Calculated properties

Crystal & Symmetry & Theory & Mean electron effective mass [m_e] \\
\hline
TiSnO3 & R-3 & r²SCAN & 1.75 \\